Simulation summary

Crystal	Symmetry	System	Functional	Result
trigonal ordered HgBe₂S₁.₅Se₁.₅	P3m1, trigonal	-	r2SCAN	computed Eg 1.3 eV
PbAl2O4	Ama2	at 600 K	r2SCAN	force from third-order IFCs as % of that from second-order IFCs at classical thermal displacements 21; Γ_4ph as a percentage of Γ_total for heat-carrying phonons 29; percent of lattice heat conduction due to interband phonon tunneling 40